formula	space group	theory	interlayer binding energy without relaxation of the isolated layer [meV/Å²]	stacking period per layer in the parent crystal [Å]	closest interlayer contact distance [Å]
BaHfBr6	C2/m	r²SCAN+rVV10	15.0	5.44	3.54